DFT results

Task: estimate the r2SCAN result for orthorhombic nickel digermanide (NiGe2) in Cmce, no. 64.
Answer: vibrational entropy at 50 K 8.4 J/(mol K), vibrational entropy at 100 K 32.4 J/(mol K), vibrational entropy at 200 K 73.5 J/(mol K), vibrational entropy at 298 K 101.1 J/(mol K), vibrational entropy at 600 K 151.8 J/(mol K) and vibrational entropy at 1000 K 189.6 J/(mol K)

Task: estimate the r2SCAN result for tetragonal PtScTaO6 in P4_2nm, no. 102.
Answer: vibrational entropy at 50 K 9.0 J/(mol K), vibrational entropy at 100 K 36.0 J/(mol K), vibrational entropy at 200 K 100.8 J/(mol K), vibrational entropy at 298 K 159.3 J/(mol K), vibrational entropy at 600 K 291.6 J/(mol K) and vibrational entropy at 1000 K 400.5 J/(mol K)

Task: estimate the r2SCAN+rVV10 result for monoclinic tellurium disulfide (TeS2) in C2, no. 5.
Answer: vibrational entropy at 50 K 19.2 J/(mol K), vibrational entropy at 100 K 44.4 J/(mol K), vibrational entropy at 200 K 82.5 J/(mol K), vibrational entropy at 298 K 108.9 J/(mol K), vibrational entropy at 600 K 159.0 J/(mol K) and vibrational entropy at 1000 K 196.5 J/(mol K)

Task: estimate the r2SCAN+U result for rhombohedral MgNi4O8 in R-3m, no. 166.
Answer: vibrational entropy at 50 K 5 J/(mol K), vibrational entropy at 100 K 27 J/(mol K), vibrational entropy at 200 K 95 J/(mol K), vibrational entropy at 298 K 170 J/(mol K), vibrational entropy at 600 K 354 J/(mol K) and vibrational entropy at 1000 K 508 J/(mol K)

Task: estimate the r2SCAN result for tetragonal MnAu4 in I4/m, no. 87.
Answer: vibrational entropy at 50 K 43.0 J/(mol K), vibrational entropy at 100 K 104.0 J/(mol K), vibrational entropy at 200 K 182.0 J/(mol K), vibrational entropy at 298 K 230.0 J/(mol K), vibrational entropy at 600 K 316.5 J/(mol K) and vibrational entropy at 1000 K 380.0 J/(mol K)

Task: estimate the r2SCAN result for rhombohedral Ti2In2N in R-3m, no. 166.
Answer: vibrational entropy at 50 K 14.0 J/(mol K), vibrational entropy at 100 K 45.5 J/(mol K), vibrational entropy at 200 K 100.5 J/(mol K), vibrational entropy at 298 K 141.5 J/(mol K), vibrational entropy at 600 K 222.0 J/(mol K) and vibrational entropy at 1000 K 284.0 J/(mol K)

Task: estimate the r2SCAN+U result for CaCoGe2O6 in C2/c.
Answer: vibrational entropy at 50 K 9 J/(mol K), vibrational entropy at 100 K 43 J/(mol K), vibrational entropy at 200 K 121 J/(mol K), vibrational entropy at 298 K 188 J/(mol K), vibrational entropy at 600 K 335 J/(mol K) and vibrational entropy at 1000 K 456 J/(mol K)

Q: What does r2SCAN give for monoclinic TlCuPO4 in C2/c, no. 15?
A: The vibrational entropy at 50 K is 29.4 J/(mol K), the vibrational entropy at 100 K is 64.4 J/(mol K), the vibrational entropy at 200 K is 122.5 J/(mol K), the vibrational entropy at 298 K is 167.3 J/(mol K), the vibrational entropy at 600 K is 266.0 J/(mol K) and the vibrational entropy at 1000 K is 349.3 J/(mol K).